DFT results

r2SCAN+U gives Np3O12PbTl2 in C2/m a per-atom electron population of the occupied Pb(6p) states of 0.7, a Pb 6p-band center vs. VBM (occupied states) of -3.49 eV, a per-atom electron population of the occupied Np(6d) states of 1.7, a Np 6d-band center vs. VBM (occupied states) of -3.69 eV, a per-atom electron population of the occupied Np(5f) states of 3.5 and a Np 5f-band center vs. VBM (occupied states) of -2.14 eV.
r²SCAN gives W3Mo5 in Cmmm a per-atom electron population of the occupied W(5d) states of 4.8, an occupied W 5d band center relative to the Fermi level of -3.07 eV, a per-atom electron population of the occupied Mo(4d) states of 5.2 and an occupied Mo 4d band center relative to the Fermi level of -3.01 eV.